Calculated properties

crystal; space group; functional; spin polarization P of the electric current (P < 0 for minority spin) [%]; Fermi velocity (RMS average) [10⁵ m/s]; min. plasma freq. over all directions [eV]; ρ0λ [10⁻¹⁶ Ω m²]; ρ × λ (best axis) [10⁻¹⁶ Ω m²]; ρ0λ along the worst transport axis [10⁻¹⁶ Ω m²]
HfBeSi; P63/mmc; r2SCAN+rVV10; 0.00; 6.14; 2.82; 40.5; 39.5; 41.0
orthorhombic YBeBi; Cmcm; r2SCAN+rVV10; 0.00; 5.82; 1.40; 17.2; 7.8; 126.8